Computed values

Measurements on TlSbSe2 (monoclinic, P21) find a band gap of 0.82 eV (single crystal). At the HISS level, TlSbSe2 (P1, #1) shows a calculated largest gap near EF of 1.269 eV and a calculated HOMO-LUMO gap of 1.269 eV.
At the DFT (r2SCAN) level, fct FePt shows a r²SCAN-calculated μ_0M_s of 1.49 T, an anisotropy field μ0H_A (self-consistent r2SCAN) of 17.1 T, a self-consistent r2SCAN energy-product limit of 442 kJ/m³ and a self-consistent r2SCAN magnetic hardness parameter of 2.40.